DFT results

According to r2SCAN, RhTiZr in P4/nmm has an E above hull of 75 meV atom⁻¹, a crystal binding energy relative to isolated atoms of 5.86 eV/atom, a DOS at the Fermi level of 0.60 per eV per atom, an unenhanced Sommerfeld coefficient γ of 4.23 mJ/(mol K²) and a ρ of 7.77 g/cm^3.